According to OFR2, Co$_5$Al$_3$ (Im$\bar{3}$m) (remark: another spin order may be lower) has a total magnetic moment per formula unit of 5.07 Bohr magnetons.
At the DFT-PBEsol level, MgCo2O3 (Imm2) (remark: not the ground state) shows a total magnetic moment per formula unit of 5.99 Bohr magnetons.
At the r2SCAN+rVV10 level, BaAc$_2$GeSe$_2$ (P6$_3$/mmc) shows a total magnetic moment per formula unit of 0.00 Bohr magnetons.
At the DFT (r2SCAN) level, Ti$_2$Zn$_2$Al (Cmmm) (remark: the magnetic order is undecided) shows a total magnetic moment per formula unit of 1.71 Bohr magnetons.